* intermetallic SrAu2Zn3 in P6/mmm, hexagonal: r2SCAN meta-GGA unscreened free-electron (Drude) plasma energy 6.56 eV, smallest principal Drude plasma energy ħω_p 5.57 eV, lowest plasmon excitation energy 8.87 eV, Q_LSP (−ε′/ε″) at 633 nm 1.2, fraction of incident sunlight absorbed by an opaque specimen 23 %, fraction of daylight transmitted by a 10-nm-thick film 36 %
* intermetallic Hf5RuZn4 in P4/mmm, tetragonal: r2SCAN meta-GGA unscreened free-electron (Drude) plasma energy 2.19 eV, smallest principal Drude plasma energy ħω_p 2.04 eV, lowest plasmon excitation energy 15.80 eV, fraction of incident sunlight absorbed by an opaque specimen 44 %, fraction of daylight transmitted by a 10-nm-thick film 18 %, hyperbolic bandwidth 0.00 eV
* BaMg4Ag2Au in R-3m: r2SCAN meta-GGA unscreened free-electron (Drude) plasma energy 4.52 eV, smallest principal Drude plasma energy ħω_p 2.62 eV, lowest plasmon excitation energy 8.22 eV, Q_LSP (−ε′/ε″) at 633 nm 0.86, fraction of incident sunlight absorbed by an opaque specimen 27 %, fraction of daylight transmitted by a 10-nm-thick film 28 %
* Ni3GaGe3 (nickel gallium germanide) in R-3, rhombohedral: r2SCAN meta-GGA unscreened free-electron (Drude) plasma energy 4.32 eV, smallest principal Drude plasma energy ħω_p 3.99 eV, lowest plasmon excitation energy 17.87 eV, fraction of incident sunlight absorbed by an opaque specimen 44 %, fraction of daylight transmitted by a 10-nm-thick film 22 %, hyperbolic bandwidth 0.00 eV
* Sc2PdGa9 in P4/mmm: r2SCAN meta-GGA unscreened free-electron (Drude) plasma energy 5.04 eV, smallest principal Drude plasma energy ħω_p 4.33 eV, lowest plasmon excitation energy 14.35 eV, Q_LSP (−ε′/ε″) at 633 nm 0.39, fraction of incident sunlight absorbed by an opaque specimen 29 %, fraction of daylight transmitted by a 10-nm-thick film 12 %
* ordered Mg0.75Hg0.25 in P63/mmc, hexagonal: r2SCAN meta-GGA unscreened free-electron (Drude) plasma energy 4.63 eV, smallest principal Drude plasma energy ħω_p 4.08 eV, lowest plasmon excitation energy 9.83 eV, Q_LSP (−ε′/ε″) at 633 nm 0.46, fraction of incident sunlight absorbed by an opaque specimen 31 %, fraction of daylight transmitted by a 10-nm-thick film 10 %
* intermetallic Ca2PdAg in Fm-3m, cubic: r2SCAN meta-GGA unscreened free-electron (Drude) plasma energy 5.68 eV, lowest plasmon excitation energy 5.17 eV, Q_LSP (−ε′/ε″) at 633 nm 1.7, fraction of incident sunlight absorbed by an opaque specimen 30 %, fraction of daylight transmitted by a 10-nm-thick film 53 %, avg. Im ε_inter for λ from 800 to 2500 nm 20
* MgRh3Zn4 in P4/mmm: r2SCAN meta-GGA unscreened free-electron (Drude) plasma energy 5.23 eV, smallest principal Drude plasma energy ħω_p 3.75 eV, lowest plasmon excitation energy 13.01 eV, Q_LSP (−ε′/ε″) at 633 nm 0.27, fraction of incident sunlight absorbed by an opaque specimen 39 %, fraction of daylight transmitted by a 10-nm-thick film 28 %
* Sr3Pt2Ge4 (strontium platinum germanide) in C2/m, monoclinic: r2SCAN meta-GGA unscreened free-electron (Drude) plasma energy 3.69 eV, smallest principal Drude plasma energy ħω_p 1.10 eV, lowest plasmon excitation energy 13.19 eV, fraction of incident sunlight absorbed by an opaque specimen 52 %, fraction of daylight transmitted by a 10-nm-thick film 35 %, hyperbolic bandwidth 0.67 eV
* CSb2Sc6 in Fm-3m, cubic: r2SCAN meta-GGA unscreened free-electron (Drude) plasma energy 2.43 eV, lowest plasmon excitation energy 15.44 eV, fraction of incident sunlight absorbed by an opaque specimen 53 %, fraction of daylight transmitted by a 10-nm-thick film 46 %, avg. Im ε_inter for λ from 800 to 2500 nm 30
* SmRu3B2 in P6/mmm: r2SCAN meta-GGA unscreened free-electron (Drude) plasma energy 4.55 eV, smallest principal Drude plasma energy ħω_p 4.05 eV, lowest plasmon excitation energy 16.46 eV, Q_LSP (−ε′/ε″) at 633 nm 0.15, fraction of incident sunlight absorbed by an opaque specimen 39 %, fraction of daylight transmitted by a 10-nm-thick film 33 %
* ScZrIr6 in P4/mmm: r2SCAN meta-GGA unscreened free-electron (Drude) plasma energy 5.95 eV, smallest principal Drude plasma energy ħω_p 5.69 eV, lowest plasmon excitation energy 13.32 eV, Q_LSP (−ε′/ε″) at 633 nm 0.12, fraction of incident sunlight absorbed by an opaque specimen 35 %, fraction of daylight transmitted by a 10-nm-thick film 20 %
* intermetallic Au8In2Bi in P-1, triclinic: r2SCAN meta-GGA unscreened free-electron (Drude) plasma energy 5.01 eV, smallest principal Drude plasma energy ħω_p 4.22 eV, lowest plasmon excitation energy 10.60 eV, Q_LSP (−ε′/ε″) at 633 nm 0.95, fraction of incident sunlight absorbed by an opaque specimen 27 %, fraction of daylight transmitted by a 10-nm-thick film 23 %
* Hf3TiN (hafnium titanium nitride) in Pm-3m, cubic: r2SCAN meta-GGA unscreened free-electron (Drude) plasma energy 2.66 eV, lowest plasmon excitation energy 10.24 eV, Q_LSP (−ε′/ε″) at 633 nm 0.14, fraction of incident sunlight absorbed by an opaque specimen 46 %, fraction of daylight transmitted by a 10-nm-thick film 32 %, avg. Im ε_inter for λ from 800 to 2500 nm 38
* Nb2As (niobium arsenide) in Pnma, orthorhombic: r2SCAN meta-GGA unscreened free-electron (Drude) plasma energy 3.97 eV, smallest principal Drude plasma energy ħω_p 3.59 eV, lowest plasmon excitation energy 21.11 eV, Q_LSP (−ε′/ε″) at 633 nm 0.08, fraction of incident sunlight absorbed by an opaque specimen 38 %, fraction of daylight transmitted by a 10-nm-thick film 21 %
* TaIr2Cu in I4/mmm: r2SCAN meta-GGA unscreened free-electron (Drude) plasma energy 5.76 eV, smallest principal Drude plasma energy ħω_p 4.78 eV, lowest plasmon excitation energy 15.87 eV, fraction of incident sunlight absorbed by an opaque specimen 41 %, fraction of daylight transmitted by a 10-nm-thick film 28 %, hyperbolic bandwidth 0.00 eV
* intermetallic Sc4MnRh5 in P4/mmm, tetragonal: r2SCAN meta-GGA unscreened free-electron (Drude) plasma energy 4.03 eV, lowest plasmon excitation energy 10.60 eV, Q_LSP (−ε′/ε″) at 633 nm 0.48, fraction of incident sunlight absorbed by an opaque specimen 41 %, fraction of daylight transmitted by a 10-nm-thick film 41 %, hyperbolic bandwidth 0.00 eV
* intermetallic CaAu8Ga2 in C2/m, monoclinic: r2SCAN meta-GGA unscreened free-electron (Drude) plasma energy 5.35 eV, smallest principal Drude plasma energy ħω_p 4.88 eV, Q_LSP (−ε′/ε″) at 633 nm 0.82, fraction of incident sunlight absorbed by an opaque specimen 27 %, fraction of daylight transmitted by a 10-nm-thick film 22 %, hyperbolic bandwidth 0.00 eV
* intermetallic BaAu3Al2 in Cmcm, orthorhombic: r2SCAN meta-GGA unscreened free-electron (Drude) plasma energy 3.52 eV, smallest principal Drude plasma energy ħω_p 2.94 eV, Q_LSP (−ε′/ε″) at 633 nm 0.14, fraction of incident sunlight absorbed by an opaque specimen 41 %, fraction of daylight transmitted by a 10-nm-thick film 30 %, hyperbolic bandwidth 0.00 eV
* intermetallic Zr5Ga6 in Cmmm, orthorhombic: r2SCAN meta-GGA unscreened free-electron (Drude) plasma energy 3.39 eV, smallest principal Drude plasma energy ħω_p 2.60 eV, lowest plasmon excitation energy 15.72 eV, fraction of incident sunlight absorbed by an opaque specimen 49 %, fraction of daylight transmitted by a 10-nm-thick film 30 %, hyperbolic bandwidth 0.00 eV
* intermetallic La2RuZn6 in C2/m, monoclinic: r2SCAN meta-GGA unscreened free-electron (Drude) plasma energy 2.98 eV, smallest principal Drude plasma energy ħω_p 2.78 eV, lowest plasmon excitation energy 12.72 eV, Q_LSP (−ε′/ε″) at 633 nm 0.14, fraction of incident sunlight absorbed by an opaque specimen 41 %, fraction of daylight transmitted by a 10-nm-thick film 23 %
* intermetallic TiPtAl in P-62m, hexagonal: r2SCAN meta-GGA unscreened free-electron (Drude) plasma energy 2.64 eV, smallest principal Drude plasma energy ħω_p 0.76 eV, lowest plasmon excitation energy 14.54 eV, Q_LSP (−ε′/ε″) at 633 nm 0.01, fraction of incident sunlight absorbed by an opaque specimen 42 %, fraction of daylight transmitted by a 10-nm-thick film 19 %
* intermetallic ScRu3Ga2 in P-3m1, trigonal: r2SCAN meta-GGA unscreened free-electron (Drude) plasma energy 4.37 eV, smallest principal Drude plasma energy ħω_p 3.47 eV, lowest plasmon excitation energy 19.18 eV, fraction of incident sunlight absorbed by an opaque specimen 44 %, fraction of daylight transmitted by a 10-nm-thick film 35 %, hyperbolic bandwidth 0.00 eV
* EuOsRhSi2 in I-4m2: r2SCAN meta-GGA unscreened free-electron (Drude) plasma energy 3.67 eV, smallest principal Drude plasma energy ħω_p 3.32 eV, lowest plasmon excitation energy 16.60 eV, fraction of incident sunlight absorbed by an opaque specimen 49 %, fraction of daylight transmitted by a 10-nm-thick film 30 %, hyperbolic bandwidth 0.00 eV
* ScNbB4 in Immm: r2SCAN meta-GGA unscreened free-electron (Drude) plasma energy 4.22 eV, smallest principal Drude plasma energy ħω_p 4.16 eV, lowest plasmon excitation energy 21.96 eV, Q_LSP (−ε′/ε″) at 633 nm 0.05, fraction of incident sunlight absorbed by an opaque specimen 43 %, fraction of daylight transmitted by a 10-nm-thick film 25 %
* intermetallic Ta2Nb3In in P4/mmm, tetragonal: r2SCAN meta-GGA unscreened free-electron (Drude) plasma energy 4.44 eV, smallest principal Drude plasma energy ħω_p 3.38 eV, lowest plasmon excitation energy 19.91 eV, Q_LSP (−ε′/ε″) at 633 nm 0.11, fraction of incident sunlight absorbed by an opaque specimen 38 %, fraction of daylight transmitted by a 10-nm-thick film 20 %
* Heusler MnPd2Sb: r2SCAN meta-GGA unscreened free-electron (Drude) plasma energy 5.24 eV, lowest plasmon excitation energy 12.53 eV, fraction of incident sunlight absorbed by an opaque specimen 45 %, fraction of daylight transmitted by a 10-nm-thick film 29 %, avg. Im ε_inter for λ from 800 to 2500 nm 20
* Ag2F6P in C2/c, monoclinic: r2SCAN meta-GGA unscreened free-electron (Drude) plasma energy 1.91 eV, smallest principal Drude plasma energy ħω_p 0.06 eV, lowest plasmon excitation energy 2.32 eV, width of the transparent region above the plasmon frequency 3.51 eV, avg. Im ε_inter for λ from 800 to 2500 nm 0.00
* Mg2Rh2Si (magnesium rhodium silicide) in P4/mbm, tetragonal: r2SCAN meta-GGA unscreened free-electron (Drude) plasma energy 4.90 eV, smallest principal Drude plasma energy ħω_p 3.78 eV, lowest plasmon excitation energy 9.22 eV, fraction of incident sunlight absorbed by an opaque specimen 47 %, fraction of daylight transmitted by a 10-nm-thick film 31 %, hyperbolic bandwidth 0.51 eV
* intermetallic Sr3Pt4Ga4 in I-43m, cubic: r2SCAN meta-GGA unscreened free-electron (Drude) plasma energy 2.42 eV, lowest plasmon excitation energy 12.23 eV, Q_LSP (−ε′/ε″) at 633 nm 0.30, fraction of incident sunlight absorbed by an opaque specimen 43 %, fraction of daylight transmitted by a 10-nm-thick film 44 %, avg. Im ε_inter for λ from 800 to 2500 nm 44
* Y3MgN in Pm-3m: r2SCAN meta-GGA unscreened free-electron (Drude) plasma energy 1.79 eV, lowest plasmon excitation energy 7.55 eV, fraction of incident sunlight absorbed by an opaque specimen 55 %, fraction of daylight transmitted by a 10-nm-thick film 29 %, avg. Im ε_inter for λ from 800 to 2500 nm 19
* intermetallic PtZnAl2 in Cmcm, orthorhombic: r2SCAN meta-GGA unscreened free-electron (Drude) plasma energy 5.36 eV, smallest principal Drude plasma energy ħω_p 4.85 eV, lowest plasmon excitation energy 17.69 eV, Q_LSP (−ε′/ε″) at 633 nm 0.14, fraction of incident sunlight absorbed by an opaque specimen 40 %, fraction of daylight transmitted by a 10-nm-thick film 23 %